Crystal & Case & Method & Remark & Result \\
\hline
amorphous O0.6667Si0.3333 & S_{Si} defect, mean over sites & hybrid DFT (HSE06) & this method missed its lab check; a learned potential made the glass; HSE06 spreads holes too much in silica; often inside a band & vertical level above valence band (charge +1 to +2) -0.95 eV; vertical level below conduction band (charge +1 to +2) 8.43 eV \\
amorphous Si3N4 & Pd on Si's site, mean over sites & hybrid DFT (HSE06) & this method missed its lab check in oxides; a learned potential made the glass & vertical level above valence band (charge 0 to -1) 2.19 eV; vertical level below conduction band (charge 0 to -1) 2.02 eV; vertical level above valence band (charge -1 to 0) 0.39 eV; vertical level below conduction band (charge -1 to 0) 3.84 eV; vertical level above valence band (charge -1 to -2) 2.72 eV; vertical level below conduction band (charge -1 to -2) 1.49 eV \\
amorphous O0.6Al0.4 & S_{Al} defect, mean over sites & hybrid DFT (HSE06) & this method missed its lab check; a learned potential made the glass & vertical level above valence band (charge +2 to +1) 2.99 eV; vertical level below conduction band (charge +2 to +1) 2.47 eV; vertical level above valence band (charge 0 to +1) 0.35 eV; vertical level below conduction band (charge 0 to +1) 5.11 eV \\
amorphous Ga2O3 & interstitial Cl, mean over sites & hybrid DFT (HSE06) & this method missed its lab check; a learned potential made the glass & vertical level above valence band (charge 0 to -1) 3.21 eV; vertical level below conduction band (charge 0 to -1) 0.54 eV \\
amorphous O0.6Y0.4 & Gd_{Y} defect, mean over sites & hybrid DFT (HSE06) & this method missed its lab check; a learned potential made the glass & vertical level above valence band (charge +1 to 0) 2.27 eV; vertical level below conduction band (charge +1 to 0) 2.90 eV \\